| formula | symmetry | system | method | remark | electron band mass [m_0] |
|---|---|---|---|---|---|
| CsErTa6Br18 | P-31c | - | r2SCAN+rVV10 | - | 5.20 |
| C12H14Cl4N4O2Pt | P-1 | - | rVV10 | - | 2.82 |
| NaCuS2O8 | C2/m | - | r2SCAN meta-GGA | - | 5.60 |
| Pt3CdO6 | Cmmm | - | r2SCAN meta-GGA | - | 2.80 |
| Rb2OsO2F4 | C2/m | - | rSCAN | - | 4.88 |
| Ag2RbH2F | I4/mmm | - | DFT-LDA | - | 0.50 |
| ZnCd5SSe5 | P3m1 | - | r2SCAN meta-GGA | - | 0.11 |
| Cu2KRb3P2 | Pm | - | HSE06 hybrid DFT | - | 0.35 |
| FrCuO | Cmcm | - | r2SCAN+rVV10 | - | 0.60 |
| FeBiO3 | P4mm | - | r2SCAN+U | - | 0.38 |
| BaGeRuO6 | P312 | - | r2SCAN meta-GGA | - | 4.80 |
| C3H9ClSi | P21/m | - | HSE06+D3 | - | 0.55 |
| In5GaAlN7 | R3m | -1.5% uniaxial strain along [0001], other dimensions held | DFT (PBEsol) | - | 0.12 |
| orthorhombic S | - | - | r2SCAN+rVV10 | - | 1.50 |
| HfBa5N4F2 | Amm2 | - | r2SCAN meta-GGA | - | 0.62 |
| Pt2SnHfS8 | C2/c | - | DFT (PBEsol) | doubtful | 0.44 |
| Ge2TeS2 | Cc | - | r2SCAN+rVV10 | - | 1.00 |
| C14H8Se2 | P21/c | - | DFT-LDA | - | 2.24 |
| AlYCO | R-3m | -2.4% uniaxial deformation along [11-20], cell otherwise fixed | vdW-DF-C09 | - | 0.36 |
| Ca3Tl2Cl8 | C2/m | - | r2SCAN+rVV10 | - | 2.10 |
| YLiBr4 | P2/m | - | r2SCAN+rVV10 | - | 1.00 |
| PaAuFrTe3 | Cmcm | - | r2SCAN+rVV10 | - | 7.60 |
| CsCaTmBr6 | P312 | - | r2SCAN+rVV10 | - | 3.60 |
| KBr2Cl | R-3m | - | r2SCAN meta-GGA | - | 0.98 |